## Cu2V3O6 in P-1
r2SCAN+U results
net moment per magnetic atom from an unconstrained noncollinear calculation: 0.00 Bohr magnetons

## F5Fe2KO in P4/mmm
r2SCAN+U results
net moment per magnetic atom from an unconstrained noncollinear calculation: 0.00 Bohr magnetons